Simulation summary

formula & symmetry & functional & result \\
\hline
C$_{30}$H$_{28}$N$_2$O$_{14}$Zn$_3$ & P$\bar{1}$ & r²SCAN+rVV10 & 11 component of the elastic stiffness tensor in Voigt notation 45.9 GPa; 12 component of the elastic stiffness tensor in Voigt notation 14.6 GPa; 13 component of the elastic stiffness tensor in Voigt notation 30.4 GPa; 22 component of the elastic stiffness tensor in Voigt notation 21.5 GPa; 23 component of the elastic stiffness tensor in Voigt notation 19.4 GPa; 33 component of the elastic stiffness tensor in Voigt notation 72.3 GPa \\
Ru$_6$HfP$_4$ & P$\bar{6}$m2 & r2SCAN & 11 component of the elastic stiffness tensor in Voigt notation 438 GPa; 12 component of the elastic stiffness tensor in Voigt notation 180 GPa; 13 component of the elastic stiffness tensor in Voigt notation 190 GPa; 33 component of the elastic stiffness tensor in Voigt notation 397 GPa; 44 component of the elastic stiffness tensor in Voigt notation 88.9 GPa \\